r²SCAN+rVV10 gives Ag3In2Sn3 [R-3m, No. 166] a volume of the conventional unit cell (hexagonal axes, 24 atoms) of 543.7 Å³ and a volume per atom of 22.65 Å³.

DFT-PBEsol gives Cr3Ge [Pm-3n] a volume of the conventional unit cell (Z = 2) of 92.88 Å³.

DFT-r2SCAN gives CdHg3Te4 [Pmm2, No. 25] a volume of the conventional unit cell of 283.5 Å³, a number of formula units Z of 1 and a volume per atom of 35.44 Å³.

PET-OMat-S (machine-learned potential) predicts that Pb3Zn2Te5 [Cm] (remark: doubtful: it relaxed to a cell whose proportions differ from the given one's by over 8%) has a volume of the conventional unit cell of 717.1 Å³ and a number of formula units Z of 2.

DFT-PBEsol gives B19 TiPt [Pmma] a volume of the conventional unit cell (4 atoms) of 60.37 Å³.

r²SCAN+rVV10 gives C18H24CdN10O6 [P-1] a volume of the conventional unit cell (Z = 1) of 539.3 Å³.

DFT-HSE06 predicts that SrAg2Sn2 [P4/nmm, No. 129] has a volume of the conventional unit cell (Z = 2) of 257.7 Å³.

DFT-PBEsol predicts that WNbMo6 [Amm2, No. 38] has a volume of the conventional unit cell (Z = 2) of 249.6 Å³ and a volume per atom of 15.60 Å³.

r²SCAN+rVV10 predicts that CsInIBr [Pm, No. 6] has a volume of the conventional unit cell (Z = 1) of 172.1 Å³.

vdW-DF-cx predicts that SrAg2Al [R3m] has a volume of the conventional unit cell (hexagonal axes, Z = 3) of 295.4 Å³.

r²SCAN+rVV10 gives CdGaSbSe [R3m] a volume of the conventional unit cell (hexagonal axes) of 340.9 Å³ and a number of atoms in the cell of 12.

r²SCAN+rVV10 gives SF4 [Fdd2, No. 43] a volume of the conventional unit cell of 580.0 Å³ and a number of formula units Z of 8.